compound & space group & functional & remark & result \\
\hline
NiAs-type BaO & - & DFT (LDA) & - & cell volume V 78.30 Å³; number of atoms in the cell 4; volume per atom 19.57 Å³ \\
CuFeRh2O5 & P63/mmc & r2SCAN+U+rVV10 & - & volume of the conventional unit cell (18 atoms) 202.1 Å³; volume per atom 11.23 Å³ \\
Ga2NP & Pmma & rev-vdW-DF2 & doubtful: the cells may differ in a second way, such as a distortion that only some of them made, so their differences needn't come from the stated change & cell volume 127.7 Å³; number of atoms in the cell 8 \\
NbPt2 & I4/mmm & GAM & - & unit-cell volume (Z = 2) 99.07 Å³ \\
tetragonal CaTiO3 & I4/mcm & DFT (r2SCAN) & - & conventional cell volume 225.0 Å³; number of atoms in the cell 20 \\
MnTe & R-3m & SevenNet-l3i5 (machine-learned potential) & - & conventional cell volume (hexagonal axes, Z = 3) 142.9 Å³ \\
Ti3Co2Ga3 & P-62m & HSEsol & - & volume of the conventional unit cell 109.4 Å³; number of formula units Z 1 \\
Pb4SnTe5 & R-3m & PET-OMAD-S (machine-learned potential) & - & volume of the conventional unit cell (hexagonal axes) 987.9 Å³; number of formula units Z 3 \\
BeCd4Se5 & I-4 & DFT (PBEsol) & - & cell volume (20 atoms) 508.6 Å³; volume per atom 25.43 Å³ \\
InGaTe3 & Cmc21 & HSE06+D3 & - & unit-cell volume 646.2 Å³; number of atoms in the cell 20; volume per atom 32.31 Å³ \\
Ga6P2As3Sb & P3m1 & DFT (r2SCAN) & - & cell volume 274.3 Å³; number of formula units Z 1 \\
Mg8Sc15AlO32 & R-3m & PBE0 & - & cell volume (hexagonal axes, 168 atoms) 1976 Å³ \\
RbPdCrF6 & Pnma & r2SCAN+U & - & conventional cell volume 545.8 Å³; number of atoms in the cell 36 \\
TaGe & Cmmm & MS2 & - & cell volume (Z = 2) 74.88 Å³ \\
C14 ScMn2 & P63/mmc & DFT (LDA) & - & conventional cell volume 155.0 Å³; number of formula units Z 4 \\
Y4GaAs5 & Imm2 & OFR2 & - & cell volume 610.6 Å³; number of atoms in the cell 20 \\
Ba2SeH2 & I4/mmm & hybrid DFT (HSE06) & - & unit cell volume (10 atoms) 242.5 Å³ \\
Pt2SiSn & Fdd2 & DFT (r2SCAN) & - & conventional cell volume (64 atoms) 1138 Å³; volume per atom 17.77 Å³ \\
Heusler NbCo2Al & Fm-3m & WC & - & cell volume V 206.1 Å³; number of atoms in the cell 16 \\
quadruple perovskite TmCu3Fe4O12 & - & r2SCAN+U & - & unit cell volume 396.8 Å³; number of atoms in the cell 40 \\
YZr2 & R-3m & optPBE-vdW & - & unit-cell volume (hexagonal axes) 233.2 Å³; number of atoms in the cell 9 \\
MgFeIr2 & Fm-3m & DFT (r2SCAN) & - & volume of the conventional unit cell (Z = 4) 224.2 Å³; volume per atom 14.01 Å³ \\
AgGaO2 & I-42d & MACE-MPA-0 (machine-learned potential) & - & cell volume (16 atoms) 227.6 Å³ \\
Na3Th(CO3)4 & R32 & DFT (r2SCAN) & - & cell volume V (hexagonal axes) 740.4 Å³; number of atoms in the cell 60 \\